At the r2SCAN level, ordered Sn₀.₂₅Si₀.₇₅ in Cmmm shows a unit cell volume (160 atoms) of 3638 Å³.
According to r²SCAN+U+rVV10, MoMnTeO₆ in P2₁2₁2 has a unit cell volume (18 atoms) of 239.8 Å³.